DFT results

compound; space group; functional; result
InGa4Sb5; R3m; PET-OMat-S (machine-learned potential); "unit cell volume (hexagonal axes) 939.6 Å³; number of formula units Z 3"
Ge2AsTe; R-3m; r2SCAN+rVV10; "unit cell volume (hexagonal axes) 623.5 Å³; number of atoms in the cell 24"
Sn2SbTe3Se; C2; SevenNet-0 (machine-learned potential); "unit cell volume 963.9 Å³; number of atoms in the cell 28"
tetragonal AgCuIn₂S₄; #82; r2SCAN+rVV10+SOC; unit cell volume (16 atoms) 359.9 Å³
orthorhombic Zr₃Se₄; #65; r2SCAN; unit cell volume (14 atoms) 313.9 Å³
tetragonal Pb₃TiO₄; #130; r2SCAN+U+rVV10; "unit cell volume 609.9 Å³; number of atoms in the cell 32; volume per atom 19.06 Å³"
tetragonal Sc₂RuAlO₆; #123; SevenNet-l3i5 (machine-learned potential); unit cell volume (10 atoms) 106.2 Å³
monoclinic MnRuO₄; #13; r2SCAN+U; unit cell volume (Z = 2) 118.9 Å³
NbO2; P-4; r2SCANh; "unit cell volume 532.4 Å³; number of formula units Z 12"
rhombohedral GeSc₂SeTe₃; #160; rev-vdW-DF2; "unit cell volume (hexagonal axes) 565.7 Å³; number of atoms in the cell 21; volume per atom 26.94 Å³"
tetragonal Sc₂AgSi₂; #127; r2SCAN; "unit cell volume 178.0 Å³; number of formula units Z 2; volume per atom 17.80 Å³"
tetragonal Ti₂FeIr₂CuIn₂; #115; r2SCAN; unit cell volume (Z = 1) 123.1 Å³
orthorhombic Ta₄Nb₃Au; #47; r2SCAN; unit cell volume (8 atoms) 142.6 Å³
monoclinic Rb₂NaTaS₄; #5; r2SCAN+rVV10; unit cell volume (16 atoms) 497.9 Å³
RhOSe; P-1; r2SCAN+rVV10; "unit cell volume 1072 Å³; number of formula units Z 24"
orthorhombic TiInC; #59; r2SCAN; "unit cell volume 1202 Å³; number of atoms in the cell 78"
TiGe2; P6222; rSCAN; unit cell volume (9 atoms) 141.4 Å³
rhombohedral AlB₄As₅; #160; PET-OMat-S (machine-learned potential); "unit cell volume (hexagonal axes, Z = 3) 469.3 Å³; volume per atom 15.64 Å³"
tetragonal V₂ReN₂; #139; r2SCAN; "unit cell volume 98.20 Å³; number of atoms in the cell 10"
tetragonal Mn₂FeNi; #99; MEAM (force field); unit cell volume (4 atoms) 47.84 Å³
monoclinic C₁₅H₁₈O₄; #4; r2SCAN+rVV10; "unit cell volume 654.2 Å³; number of formula units Z 2"
tetragonal HfMnSb; #129; PBEsol; unit cell volume (Z = 2) 108.8 Å³
triclinic TlMg₃Zn₈Te₁₂; #1; HSEsol; "unit cell volume (Z = 2) 1445 Å³; volume per atom 30.10 Å³"
tetragonal Ni₃P; -; vdW-DF2; "unit cell volume 383.0 Å³; number of atoms in the cell 32; volume per atom 11.97 Å³"